Computed values

We ran PET-OMat-S (machine-learned potential) on rhombohedral InBiO₃ (R32, #155) and found that its cell volume V (hexagonal axes, 30 atoms) is 454.3 Å³. We ran r²SCAN on tetragonal AlPd₅Te (P4/mmm, #123) and found that its cell volume V is 116.9 Å³, its number of formula units Z is 1 and its volume per atom is 16.70 Å³. We ran r2SCAN+rVV10 on orthorhombic Sc₂Si (Pnma, #62) and found that its cell volume V (12 atoms) is 243.6 Å³. When hexagonal BeMg₂C (P6₃/mmc, #194) is calculated with r²SCAN, the cell volume V (8 atoms) is 102.6 Å³ and the volume per atom is 12.82 Å³. We ran r²SCAN on hexagonal ZnAuHf₄C₂ (P6̄m2, #187) and found that its cell volume V is 130.6 Å³ and its number of atoms in the cell is 8. We ran HSE06 on tetragonal Zr₂N₂Te (I4/mmm, #139) and found that its cell volume V is 172.9 Å³ and its number of formula units Z is 2. When triclinic Mg₂Li₄GeSi₃Te₄S₈ (P1, #1) is calculated with r2SCANh, the cell volume V is 530.9 Å³, the number of formula units Z is 1 and the volume per atom is 24.13 Å³. We ran HSE06+D3(BJ) on monoclinic ScLu₃C₂F₄ (Cm, #8) and found that its cell volume V (Z = 2) is 282.5 Å³. When triclinic SnAu₂BaSe₃S (P1, #1) is calculated with PBEsol, the cell volume V (Z = 1) is 219.7 Å³. When orthorhombic SbClOF₈ (Pna2₁, #33) is calculated with r2SCAN+rVV10, the cell volume V is 625.2 Å³, the number of formula units Z is 4 and the volume per atom is 14.21 Å³. When orthorhombic Ag₂GeTe₃ (Cmc2₁, #36) is calculated with r2SCAN+D3(BJ)-ATM, the cell volume V (24 atoms) is 741.8 Å³ and the volume per atom is 30.91 Å³. When tetragonal Au₂BeBr₄ (I4̄2m, #121) is calculated with SCAN+rVV10, the cell volume V (Z = 2) is 375.6 Å³. We ran PET-OMat-S (machine-learned potential) on Zr4Ta4Si3Ge (I4mm) and found that its cell volume V is 442.5 Å³ and its number of atoms in the cell is 24. When orthorhombic NbIn₃O₇ (C222₁, #20) is calculated with MACE-MPA-0 (machine-learned potential), the cell volume V is 574.2 Å³ and the number of atoms in the cell is 44. When tetragonal AgMo₆C (I4mm, #107) is calculated with r²SCAN, the cell volume V (Z = 2) is 238.1 Å³ and the volume per atom is 14.88 Å³. We ran r²SCAN on orthorhombic NiNdO₃ (Pnma, #62) and found that its cell volume V is 220.6 Å³ and its number of atoms in the cell is 20. When cubic Ga₃BAs₄ (P4̄3m, #215) is calculated with PBEsol, the cell volume V is 163.1 Å³ and the number of atoms in the cell is 8. We ran PBEsol on Pr3RuGe2 (Pnma) and found that its cell volume V (Z = 4) is 594.2 Å³. When tetragonal SnCdNa₂S₄ (I4̄, #82) is calculated with r2SCAN+rVV10, the cell volume V is 412.6 Å³ and the number of atoms in the cell is 16. We ran LDA on trigonal ZnSiN₂ (P3m1, #156) and found that its cell volume V (4 atoms) is 40.72 Å³. When rhombohedral Cu₃Ba₄Si₅ (R3, #146) is calculated with vdW-DF-cx, the cell volume V (hexagonal axes) is 857.5 Å³ and the number of atoms in the cell is 36. When rutile TiO₂ is calculated with r2SCAN+U, the cell volume V is 62.70 Å³ and the number of formula units Z is 2. When orthorhombic Sc₂PSe (Pmmn, #59) is calculated with PBEsol, the cell volume V (Z = 2) is 151.3 Å³. We ran HSE03 on tetragonal CoRuHf₄ (I422, #97) and found that its cell volume V (Z = 2) is 226.9 Å³. We ran PBEsol on hexagonal ordered Pd₂Ge₀.₅Sn₀.₅ (P6̄m2, #187) and found that its cell volume V is 93.43 Å³, its number of atoms in the cell is 6 and its volume per atom is 15.57 Å³. We ran r²SCAN on hexagonal Ti₂GeN (P6₃/mmc, #194) and found that its cell volume V (Z = 2) is 101.9 Å³. We ran r²SCAN on Cs2BeO2 (C2/m) and found that its cell volume V (20 atoms) is 460.6 Å³ and its volume per atom is 23.03 Å³. When trigonal V₃S₅Se (P3m1, #156) is calculated with r2SCAN+D3(BJ)-ATM, the cell volume V is 162.1 Å³, the number of formula units Z is 1 and the volume per atom is 18.01 Å³. When tetragonal ordered AlP₀.₅As₀.₅ (P4̄m2, #115) is calculated with LAK, the cell volume V is 88.40 Å³ and the number of atoms in the cell is 4. When Fe4Co5Ge3 (I-4m2) is calculated with r²SCAN, the cell volume V is 276.0 Å³, the number of atoms in the cell is 24 and the volume per atom is 11.50 Å³. We ran PBEsol on monoclinic Al₃Cu₂Ag (P2/m, #10) and found that its cell volume V (Z = 1) is 85.30 Å³ and its volume per atom is 14.22 Å³. We ran r²SCAN on cubic Zn₄Te₃S (P4̄3m, #215) and found that its cell volume V is 209.1 Å³ and its number of formula units Z is 1.